First-principles data

Within HSE06, MgCr3(SO4)6 (R3) is found to have a theoretical band gap of 1.4 eV.